First-principles data

Formula & Symmetry & System & Method & Remark & Result \\
\hline
F$_6$PdTa & C2/m, No. 12 & 2D sheet, 1-layer-thick film & rVV10 & - & DOS within ~0.2 eV of E$_F$ 0.625 states/eV per atom \\
IrMo$_2$Si$_3$ & P4/mmm, No. 123 & biaxially strained by +3% in the (110) plane, cell otherwise fixed & hybrid DFT (HSE06) & - & DOS within ~0.2 eV of E$_F$ 0.551 states/eV per atom; elastic strain energy 36.94 meV per atom; average in-plane stress (σ$_{xx}$ + σ$_{yy}$)/2 (tensile > 0) 13.72 GPa \\
Ge$_2$Sn & I$\bar{4}$m2, No. 119 & - & DFT (r2SCAN) & - & DOS within ~0.2 eV of E$_F$ 0.030 states/eV per atom \\
HgTe$_2$Tl$_2$ & P2$_1$/m, No. 11 & - & DFT-PBEsol & - & DOS within ~0.2 eV of E$_F$ 0.441 states/eV per atom \\
AuNi$_4$Ti & F$\bar{4}$3m, No. 216 & pressurized to 5 GPa & optB88-vdW & - & DOS within ~0.2 eV of E$_F$ 0.655 states/eV per atom \\
TiMoPt2Al4 & Pmmm & - & r2SCAN+SOC & - & DOS within ~0.2 eV of E$_F$ 0.662 states/eV per atom \\
ordered Al$_{0.5}$Ga$_{0.5}$B$_2$ & Immm, No. 71 & - & DFT (r2SCAN) & - & DOS within ~0.2 eV of E$_F$ 0.125 states/eV per atom \\
B19 PtV & Pmma, No. 51 & +4.5% axial strain in the [001] direction & v2-sregTM & - & DOS within ~0.2 eV of E$_F$ 1.079 states/eV per atom; average Fermi velocity 3.029 10⁵ m/s \\
In$_3$Ir$_2$TiZr$_2$ & Amm2, No. 38 & - & MS-B86bl & - & DOS within ~0.2 eV of E$_F$ 0.352 states/eV per atom \\
MoSnTi$_2$ & Ama2, No. 40 & - & AM05 & - & DOS within ~0.2 eV of E$_F$ 1.379 states/eV per atom \\
GdSc$_4$ & I4/mmm, No. 139 & - & DFT-PBEsol & not the ground state & DOS within ~0.2 eV of E$_F$ 1.789 states/eV per atom; spin polarisation in the vicinity of the Fermi level -4.41 %; VRH shear modulus G 23.49 GPa; E$_{VRH}$ 60.90 GPa; single-crystal elastic constant C11 90.84 GPa; single-crystal elastic constant C12 16.85 GPa \\
TlTeS & Cmcm & at 4.5 GPa & DFT-PBEsol & doubtful & DOS within ~0.2 eV of E$_F$ 0.373 states/eV per atom \\
AuPdTi$_2$ & Fm$\bar{3}$m, No. 225 & fixed Sc$_2$PdAu cell & HSE12s & - & DOS within ~0.2 eV of E$_F$ 0.437 states/eV per atom; spin polarisation in the vicinity of the Fermi level -19.06 %; maximum local spin moment 1.377 Bohr magnetons \\
NiSbSn & R$\bar{3}$m, No. 166 & biaxially strained by -1.5% in the (0001) plane & rMS-RPBEl & - & DOS within ~0.2 eV of E$_F$ 0.533 states/eV per atom \\
Sb$_4$Sc$_5$Te (0 0 1) surface & I4/m, No. 87 & 11.6 Å thick layer & DFT (r2SCAN) & - & DOS within ~0.2 eV of E$_F$ 0.241 states/eV per atom \\
O$_2$V & Fm$\bar{3}$m, No. 225 & - & TPSS & - & DOS within ~0.2 eV of E$_F$ 0.657 states/eV per atom; average Fermi velocity 1.445 10⁵ m/s; spin polarisation in the vicinity of the Fermi level 99.98 %; maximum local spin moment 1.096 Bohr magnetons \\
CdGa$_2$Ni$_6$ & C2/m, No. 12 & - & r2SCAN+rVV10 & - & DOS within ~0.2 eV of E$_F$ 0.879 states/eV per atom \\
Nb5VMo2 & C2 & -3% uniaxial strain along [100] & r2SCAN+rVV10 & - & DOS within ~0.2 eV of E$_F$ 0.916 states/eV per atom \\
C$_4$SiTaTi$_2$ & P3m1, No. 156 & - & DFT (r2SCAN) & - & DOS within ~0.2 eV of E$_F$ 0.333 states/eV per atom \\
PtSbSr (11$\bar{2}$0) surface & P$\bar{6}$m2, No. 187 & 9.0 Å thick layer & r2SCAN+SOC & - & DOS within ~0.2 eV of E$_F$ 0.699 states/eV per atom \\
CGaTi$_2$ & R3m, No. 160 & - & DFT (r2SCAN) & - & DOS within ~0.2 eV of E$_F$ 0.292 states/eV per atom; average Fermi velocity 4.760 10⁵ m/s \\
HfSb2 & P4/nmm & - & DFT (LDA) & - & DOS within ~0.2 eV of E$_F$ 0.382 states/eV per atom \\
Mo$_3$Nb & Fm$\bar{3}$m, No. 225 & - & rev-vdW-DF2 & - & DOS within ~0.2 eV of E$_F$ 0.541 states/eV per atom; average Fermi velocity 6.752 10⁵ m/s; VRH shear modulus G 108.3 GPa; E$_{VRH}$ 283.6 GPa; single-crystal elastic constant C11 446.1 GPa; single-crystal elastic constant C12 148.3 GPa \\
NbTa2Mo3 & Amm2 & on the lattice of NbW2Mo3 & DFT (LDA) & - & DOS within ~0.2 eV of E$_F$ 0.605 states/eV per atom \\
MnSeTe & - & 2D sheet, bilayer, one layer rotated by 180°, Se directly above Se & HSE03 & - & DOS within ~0.2 eV of E$_F$ 0.318 states/eV per atom; spin polarisation in the vicinity of the Fermi level 74.54 %; maximum local spin moment 3.900 Bohr magnetons \\
FeCo8 & I4/mmm & -1.6% uniaxial strain along [100] & DFT-PBEsol & - & DOS within ~0.2 eV of E$_F$ 1.054 states/eV per atom; spin polarisation in the vicinity of the Fermi level -68.68 %; maximum local spin moment 2.526 Bohr magnetons; elastic strain energy 2.602 meV per atom; σ$_{uniaxial}$ (tensile > 0) -4.902 GPa \\
Au$_4$HfZn & C2/m, No. 12 & - & DFT (r2SCAN) & - & DOS within ~0.2 eV of E$_F$ 0.296 states/eV per atom; VRH shear modulus G 41.11 GPa; E$_{VRH}$ 112.9 GPa; Poisson's ratio ν$_H$ in the Hill approximation 0.372; aggregate compressional wave velocity V$_P$ 3.518 km/s; transverse sound velocity v$_t$ of the polycrystalline aggregate 1.586 km/s \\
CoNi$_6$Sb & P4/mmm, No. 123 & biaxially strained by -0.5% in the (110) plane & DFT-PBEsol & - & DOS within ~0.2 eV of E$_F$ 1.280 states/eV per atom; spin polarisation in the vicinity of the Fermi level -70.92 %; maximum local spin moment 1.820 Bohr magnetons; elastic strain energy 0.665 meV per atom; average in-plane stress (σ$_{xx}$ + σ$_{yy}$)/2 (tensile > 0) -1.722 GPa \\
NpS$_2$ & P4/nmm, No. 129 & - & DFT-PBEsol & - & DOS within ~0.2 eV of E$_F$ 1.873 states/eV per atom; spin polarisation in the vicinity of the Fermi level 83.88 %; maximum local spin moment 3.498 Bohr magnetons \\
ZrAg5 & C2/m & (110) surface, 11.0 Å film & optB88-vdW & - & DOS within ~0.2 eV of E$_F$ 0.519 states/eV per atom \\
TiAgF6 & Fm-3m & on the lattice of HfAgF6 & r2SCAN-L & - & DOS within ~0.2 eV of E$_F$ 0.728 states/eV per atom \\
BaIr$_4$La$_8$ (1 1 0) surface & C2/m, No. 12 & 4.1 Å thick layer & DFT-PBEsol & - & DOS within ~0.2 eV of E$_F$ 0.904 states/eV per atom \\